With EAM (force field), we obtain for hcp Fe (space group P63/mmc) a cell volume V (2 atoms) of 23.89 Å³. Calculations on boron subarsenide (B₆As) with DFT (r2SCAN) yield a cell volume V (hexagonal axes, Z = 6) of 387.7 Å³ and a volume per atom of 9.230 Å³. With DFT (PBE), we obtain for SnO₂ (space group P4₂/nmc) a cell volume V of 72.25 Å³ and a number of formula units Z of 2. Calculations on SrAgGe (space group P6₃/mmc) with DFT (PBE) yield a cell volume V (6 atoms) of 158.6 Å³ and a volume per atom of 26.43 Å³. Calculations on YNiAl₄ (space group Cmcm) with DFT-LDA yield a cell volume V of 393.6 Å³ and a number of atoms in the cell of 24. Calculations on HgGaSe₂ (space group R3̄m) with DFT (r2SCAN) yield a cell volume V (hexagonal axes, Z = 3) of 262.7 Å³ and a volume per atom of 21.89 Å³. With DFT (r2SCAN), we obtain for La₂RuAl (space group P6₃cm) a cell volume V of 587.0 Å³ and a number of formula units Z of 6. Calculations on Ga4Sb3As (space group Cm) with PET-OMat-S (machine-learned potential) yield a cell volume V of 455.5 Å³ and a number of formula units Z of 2. With r2SCAN+rVV10, we obtain for K₃TaI₂Cl₆ (space group C2/m) a cell volume V of 816.0 Å³ and a number of formula units Z of 2. Calculations on VRu₂B (space group Cmce) with DFT (r2SCAN) yield a cell volume V (64 atoms) of 732.8 Å³. With SevenNet-0 (machine-learned potential), we obtain for MgAu₂Zn₆ (space group C2/m) a cell volume V of 300.9 Å³ and a number of atoms in the cell of 18. With DFT (PBEsol), we obtain for LiTlSSe (space group Cc) a cell volume V of 399.1 Å³ and a number of atoms in the cell of 16. Calculations on Po₂Te (space group C2) with optB86b-vdW yield a cell volume V (Z = 2) of 215.6 Å³ and a volume per atom of 35.94 Å³. Calculations on TiMo2 (space group Fd-3m) with BLYP yield a cell volume V of 422.8 Å³ and a number of formula units Z of 8. Calculations on Fr2MoCuI6 (space group Fm-3m) with hybrid DFT (HSE06) (remark: not the ground state) yield a cell volume V of 1552 Å³ and a number of atoms in the cell of 40. Calculations on Ti₃Ni₃Si₂Ge (space group P6̄) with DFT-LDA yield a cell volume V of 114.6 Å³ and a number of atoms in the cell of 9. With hybrid DFT (HSE06), we obtain for Ba₂Pt₂Pd₂P₃ (space group I4̄m2) a cell volume V of 362.6 Å³, a number of formula units Z of 2 and a volume per atom of 20.14 Å³. With DFT (PBEsol), we obtain for SnIn₂Se₂Te₂ (space group I4̄m2) a cell volume V of 394.5 Å³ and a number of formula units Z of 2. With PET-MAD-S 1.6 (machine-learned potential), we obtain for Sr₄GaSi₃ (space group Pmm2) a cell volume V (8 atoms) of 228.0 Å³ and a volume per atom of 28.50 Å³. Calculations on LiAuMoSe4 (space group I-4) with DFT (r2SCAN) yield a cell volume V (14 atoms) of 382.1 Å³. With PET-OMAD-S (machine-learned potential), we obtain for lithium niobate-type MgTiO₃ a cell volume V (hexagonal axes) of 304.2 Å³ and a number of atoms in the cell of 30. Calculations on Hf₄InC₂Sb (space group P6̄m2) with DFT-LDA yield a cell volume V (8 atoms) of 133.2 Å³. Calculations on Sb₄SeS₂ (space group R3̄m) with optB88-vdW yield a cell volume V (hexagonal axes) of 579.0 Å³ and a number of atoms in the cell of 21. Calculations on In₄Sb₃Bi (space group P4̄m2) with DFT (PBE) yield a cell volume V (Z = 1) of 299.7 Å³.